Computed values

1. orthorhombic Si$_{3}$CSn$_{2}$ in Imm2, biaxially strained by +0.75% in the (100) plane: PET-OMAD-S (machine-learned potential) lowest optical phonon frequency at Γ (imaginary shown as negative) 54.83 cm⁻¹
2. monoclinic AlKSeS in C2: r2SCAN atomic volume 32.0 Å^3/atom
3. Zr$_{2}$La$_{2}$O$_{7}$ pyrochlore, antisite La on the Zr sublattice (LaZr): DD-RSH-CAM triple donor level (3+/2+) above E$_{v}$ 1.07 eV, triple donor level (3+/2+) below E$_{c}$ 5.66 eV, double acceptor level (1−/2−) above E$_{v}$ 5.80 eV, double acceptor level (1−/2−) below E$_{c}$ 0.93 eV
4. Mg3N2 in Ia-3, Pm on Mg's site: HSE06 (remark: further charges may be stable; 4f levels left out) donor level (1+/0) above E$_{v}$ 2.72 eV, donor level (1+/0) below E$_{c}$ 0.03 eV
5. rhombohedral Ni$_{6}$Y$_{2}$SiB in R-3m: r2SCAN bulk modulus 151 GPa
6. rhombohedral ZrY$_{2}$CaO$_{6}$ in R3, F substitutional on O (FO), 9b (0.06, 0.67, 0.27): r2SCAN with HSE06 band edges (remark: further charges may be stable) ZPL position for hole capture by a center of charge 0 5.22 eV, Franck–Condon shift for hole capture at charge 0 1.07 eV, average phonon energy for hole capture in charge state 0 67 meV, lower bound to the Huang-Rhys S factor for hole capture at a centre in charge state 0 16.1, classical energy barrier for hole capture by multiphonon emission at charge 0 4.00 eV, peak photon energy emitted if hole capture by the 0 charge state is radiative 4.14 eV
7. tetragonal Ga$_{2}$MgGeN$_{4}$ in I-42m, N vacancy (VN): r2SCAN with HSE06 band edges ZPL position for hole capture by a center of charge 0 2.81 eV, Franck–Condon shift for hole capture at charge 0 0.67 eV, average phonon energy for hole capture in charge state 0 53 meV, lower bound to the Huang-Rhys S factor for hole capture at a centre in charge state 0 12.8, classical energy barrier for hole capture by multiphonon emission at charge 0 1.71 eV, peak photon energy emitted if hole capture by the 0 charge state is radiative 2.14 eV
8. triclinic WCu$_{2}$O$_{4}$ in P-1, H interstitial (H$_{\mathrm{i}}$): r2SCAN with HSE06 band edges donor level (1+/0) above E$_{v}$ 1.44 eV, donor level (1+/0) below E$_{c}$ 0.90 eV, acceptor level (0/1−) above E$_{v}$ 1.61 eV, acceptor level (0/1−) below E$_{c}$ 0.73 eV